Computed values

Within r2SCAN meta-GGA, orthorhombic B2NiTa (Cmcm) is found to have a cell volume V (16 atoms) of 150.7 Å³ and a volume per atom of 9.420 Å³.
Ag2SnSi (Pmn21) was studied in rev-vdW-DF2, where its cell volume V equals 165.5 Å³ and its number of formula units Z equals 2.
Within GGA-PBEsol, tetragonal indium niobate (P-4m2) is found to have a unit-cell volume of 66.92 Å³ and a number of formula units Z of 1.
Within TM, InB3Sb2As2 (Amm2) is found to have a unit-cell volume of 298.7 Å³ and a number of formula units Z of 2.
cubic Be3MgTe4 (P-43m) was studied in SCAN0, where its volume of the unit cell (Z = 1) equals 198.8 Å³.
orthorhombic platinum diselenide (Pnma) was studied in r2SCAN meta-GGA, where its conventional cell volume equals 259.4 Å³ and its number of formula units Z equals 4.
RbK2YV2O8 (P-3m1) was studied in r2SCAN meta-GGA, where its cell volume (14 atoms) equals 233.0 Å³ and its volume per atom equals 16.64 Å³.
monoclinic Mn3ScSi (C2/m) was studied in r2SCAN meta-GGA, where its conventional cell volume (Z = 12) equals 898.2 Å³ and its volume per atom equals 14.97 Å³.
Within MACE-MPA-0 (machine-learned potential), cubic perovskite strontium nickelate is found to have a conventional cell volume of 59.09 Å³ and a number of formula units Z of 1.
rhombohedral Ca4Se3 (R-3m) was studied in rev-vdW-DF2, where its volume of the unit cell (hexagonal axes) equals 596.0 Å³ and its number of atoms in the cell equals 21.
Within r2SCAN meta-GGA, tetragonal NNi2Si2Sr (I4/mmm) is found to have a unit-cell volume of 173.4 Å³ and a number of atoms in the cell of 12.
Within r2SCAN meta-GGA, tetragonal AlMg4Sc3 (I4/mmm) is found to have a volume of the unit cell (16 atoms) of 354.7 Å³.
CdI2-type magnesium iodide was studied in SevenNet-0+D3(BJ) (machine-learned potential), where its volume of the conventional unit cell (3 atoms) equals 100.8 Å³.
Within GGA-PBEsol, monoclinic CTaZr (P2/m) is found to have a volume of the conventional unit cell (6 atoms) of 90.43 Å³.
Within PET-OMat-S (machine-learned potential), rhombohedral Ge4Si (R-3m) is found to have a unit cell volume (hexagonal axes) of 692.8 Å³ and a number of formula units Z of 6.
Within MACE-MPA-0+D3(BJ) (machine-learned potential), Ba2CaTi3O9 (Amm2) is found to have a unit cell volume of 376.9 Å³ and a number of atoms in the cell of 30.
Within SevenNet-l3i5+D3(BJ) (machine-learned potential), Te2SbAsI2 (Pm) is found to have a unit cell volume of 201.9 Å³ and a number of formula units Z of 1.
monoclinic Cu2HgS3SeSi (Cm) was studied in r2SCAN meta-GGA, where its conventional cell volume (Z = 2) equals 320.2 Å³.
wurtsalt N2ZnZr (P3m1) was studied in r2SCAN meta-GGA, where its unit cell volume equals 49.12 Å³ and its number of formula units Z equals 1.
orthorhombic CdNpO4 (Cmmm) was studied in r2SCAN meta-GGA, where its conventional cell volume (12 atoms) equals 168.5 Å³.
hexagonal indium manganite (P63/mmc) was studied in GGA-PBE, where its volume of the conventional unit cell (10 atoms) equals 118.7 Å³.
ZB indium(III) arsenide was studied in GGA-PBEsol, where its cell volume V equals 226.2 Å³ and its number of formula units Z equals 4.
monoclinic Cd2Hg8S5SeTe4 (Cm) was studied in r2SCAN meta-GGA, where its unit cell volume (40 atoms) equals 1101 Å³.
orthorhombic AuZnZr2 (Fmmm) was studied in PET-OMAD-S (machine-learned potential), where its cell volume V equals 292.9 Å³ and its number of formula units Z equals 4.